r²SCAN gives amorphous Zr59Ta34Ni7 (remark: a learned potential made the glass; this method failed its lab check) a total thermal conductivity (300 K) of 5.73 W/m·K, a κel(300 K) of 5.22 W/m·K and a phononic thermal conductivity kph at 300 K of 0.51 W/m·K.